{"compound": "Ta₂WOs intermetallic", "space_group": "P4₂/mmc, tetragonal", "method": "DFT-PBE", "cell volume (8 atoms) [Å³]": 133.8, "volume per atom [Å³]": 16.72}
{"compound": "YZrRh₂ intermetallic", "space_group": "P4/mmm, tetragonal", "method": "DFT-r2SCAN", "cell volume [Å³]": 74.88, "number of formula units Z": 1}
{"compound": "SnPb2SiO8", "space_group": "Cmmm", "method": "DFT-PBEsol", "cell volume [Å³]": 286.6, "number of atoms in the cell": 24}
{"compound": "BaCaPtAl", "space_group": "R3m", "method": "SevenNet-l3i5 (machine-learned potential)", "cell volume (hexagonal axes) [Å³]": 415.5, "number of atoms in the cell": 12, "volume per atom [Å³]": 34.62}